{"compound": "RuY₂La₂", "space_group": "C2/m", "method": "DFT-r2SCAN", "average La Bader charge [e]": 0.64, "average Y Bader charge [e]": 0.59, "average Ru Bader charge [e]": -2.47}
{"compound": "Pt₃MgBa₂Sb₄", "space_group": "P-4m2", "method": "r2SCAN+rVV10", "average Ba Bader charge [e]": 1.29, "average Mg Bader charge [e]": 1.56, "average Pt Bader charge [e]": -1.11, "average Sb Bader charge [e]": -0.20}
{"compound": "GaAuMg", "space_group": "Pnma", "method": "DFT-r2SCAN", "average Mg Bader charge [e]": 1.61, "average Au Bader charge [e]": -1.80, "average Ga Bader charge [e]": 0.19}
{"compound": "Fe₆VSi₅", "space_group": "Immm", "method": "DFT-r2SCAN", "average V Bader charge [e]": 1.09, "average Fe Bader charge [e]": -0.47, "average Si Bader charge [e]": 0.34}
{"compound": "In₂PdRu", "space_group": "P4/mmm", "method": "DFT-r2SCAN", "average Ru Bader charge [e]": -0.64, "average Pd Bader charge [e]": -0.59, "average In Bader charge [e]": 0.61}
{"compound": "half-Heusler BiIrHf", "method": "DFT-r2SCAN", "average Hf Bader charge [e]": 1.73, "average Ir Bader charge [e]": -1.76, "average Bi Bader charge [e]": 0.03}
{"compound": "C₁₅H₈Cl₄N₂O", "space_group": "P-1", "method": "r2SCAN+rVV10", "average C Bader charge [e]": 0.24, "average H Bader charge [e]": 0.15, "average O Bader charge [e]": -1.23, "average N Bader charge [e]": -1.32, "average Cl Bader charge [e]": -0.23}
{"compound": "Fe2Ir", "space_group": "C2/m", "method": "DFT-r2SCAN", "average Fe Bader charge [e]": 0.43, "average Ir Bader charge [e]": -0.87}
{"compound": "CeTl₂GeSe₄", "space_group": "P2/m", "method": "r2SCAN+rVV10", "average Tl Bader charge [e]": 0.54, "average Ce Bader charge [e]": 1.80, "average Ge Bader charge [e]": 0.77, "average Se Bader charge [e]": -0.91}
{"compound": "C₃₀H₁₄CuF₈O₄", "space_group": "P-1", "method": "r2SCAN+rVV10", "average Cu Bader charge [e]": 1.22, "average H Bader charge [e]": 0.09, "average C Bader charge [e]": 0.25, "average O Bader charge [e]": -1.16, "average F Bader charge [e]": -0.69}
{"compound": "Ga₄CuPd₃Ba₂", "space_group": "P-4m2", "method": "DFT-r2SCAN", "average Ba Bader charge [e]": 1.25, "average Pd Bader charge [e]": -0.89, "average Cu Bader charge [e]": -0.33, "average Ga Bader charge [e]": 0.12}
{"compound": "Ti₃Zn₂O₈", "space_group": "C2/m", "method": "DFT-r2SCAN", "average Zn Bader charge [e]": 1.38, "average Ti Bader charge [e]": 2.33, "average O Bader charge [e]": -1.22}